DFT results

r2SCAN predicts that HfTa3C4 (Pm-3m) has a unit cell volume (Z = 1) of 91.12 Å³.

r2SCAN-L predicts that SrTiPt2Ga (I-4m2, tetragonal) has a unit cell volume (Z = 2) of 203.4 Å³.

LDA predicts that β-O (R-3m, rhombohedral) (remark: doubtful: the pseudopotential, basis or grid may have caused an error) has a unit cell volume (hexagonal axes, 6 atoms) of 88.86 Å³ and a volume per atom of 14.81 Å³.

HSE06 predicts that Ta2TiVO8 (Cmmm, orthorhombic) has a unit cell volume of 269.5 Å³ and a number of atoms in the cell of 24.